| crystal | space group | theory | result |
|---|---|---|---|
| orthorhombic HfZrNi4Si4 | Cmmm, orthorhombic | r²SCAN | conventional cell volume 268.8 Å³; number of formula units Z 2 |
| InGe | F-43m | r²SCAN | conventional cell volume 232.6 Å³; number of atoms in the cell 8 |
| tetragonal Pt5Cd | P4/mmm, tetragonal | OFR2 | conventional cell volume (6 atoms) 93.81 Å³ |
| demicheleite-(I) (bismuth sulfoiodide) | Pnma, orthorhombic | r²SCAN | conventional cell volume (12 atoms) 393.0 Å³ |
| orthorhombic TaWMo2Si8 | Pmmm, orthorhombic | optPBE-vdW | conventional cell volume (12 atoms) 169.4 Å³ |
| monoclinic Cs5H4Br | C2/m, monoclinic | r2SCAN+D3(BJ) | conventional cell volume (20 atoms) 703.3 Å³; volume per atom 35.17 Å³ |
| rhombohedral MgPbN2 | R-3m, rhombohedral | WC | conventional cell volume (hexagonal axes) 153.3 Å³; number of atoms in the cell 12; volume per atom 12.77 Å³ |
| monoclinic Cu2CdSiSe3Te | Cm, monoclinic | SOGGA | conventional cell volume (Z = 2) 367.5 Å³; volume per atom 22.97 Å³ |
| Z-phase NbCrN | - | PBEsol | conventional cell volume (6 atoms) 65.39 Å³; volume per atom 10.90 Å³ |
| monoclinic K3Al3S4I4 | C2, monoclinic | PBE | conventional cell volume (28 atoms) 1265 Å³ |
| orthorhombic Zn6SnGe | Pmm2, orthorhombic | PET-OMAD-S (machine-learned potential) | conventional cell volume (8 atoms) 133.4 Å³; volume per atom 16.68 Å³ |
| In4SbPBi2 | I-4 | MACE-MPA-0 (machine-learned potential) | conventional cell volume 560.1 Å³; number of formula units Z 2 |
| trigonal In2Ga4PSb5 | P3m1, trigonal | HSE06 | conventional cell volume 351.8 Å³; number of formula units Z 1; volume per atom 29.31 Å³ |
| Mg3Pd2Ag3 | P-62m | PBEsol | conventional cell volume 134.1 Å³; number of atoms in the cell 8; volume per atom 16.76 Å³ |
| cubic niobium | Fm-3m, cubic | PBE | conventional cell volume 74.73 Å³; number of atoms in the cell 4 |
| monoclinic AlInB4N3P3 | Cm, monoclinic | PBEsol | conventional cell volume 265.5 Å³; number of formula units Z 2 |